Calculated properties

## zirconium nitride iodide (ZrNI) [#14], temperature: 300
r2SCAN+rVV10 results
lattice thermal conductivity along the most conductive direction at 300 K (dispersion-corrected r2SCAN): 9.6 W/mK
minimum principal component of κph(300 K) from the BTE at the r²SCAN level: 0.56 W/mK
lattice thermal conductivity anisotropy κ_max/κ_min at 300 K (dispersion-corrected r2SCAN): 17.1
average LTC at 300 K excluding isotope scattering, from r2SCAN Boltzmann transport calculations: 5.92 W/mK
r2SCAN+vdW average phonon linewidth-to-frequency ratio at 300 K: 1.6 %
wave-like tunneling fraction of the lattice thermal conductivity at 300 K from the Boltzmann transport equation with r2SCAN: 3 %

## ErOBr [#166], temperature: 300
r2SCAN+rVV10 results
lattice thermal conductivity along the most conductive direction at 300 K (dispersion-corrected r2SCAN): 17.4 W/mK
average LTC at 300 K excluding isotope scattering, from r2SCAN Boltzmann transport calculations: 12.42 W/mK
Γ_4ph/Γ_total of heat-carrying phonons at 300 K (r2SCAN, BTE): 7 %
phonon MFP at 50% of cumulative κL at 300 K from the Boltzmann transport equation with r2SCAN: 46.8 nm